rhombohedral Lu3O6Sc in R-3, No. 148 / SevenNet-0 (machine-learned potential) / cell volume (hexagonal axes) 809.7 Å³ / number of formula units Z 6 / volume per atom 13.49 Å³
trigonal C3TaTi5 in P31m, No. 157 / GFN1-xTB (tight binding) / unit cell volume 106.1 Å³ / number of atoms in the cell 9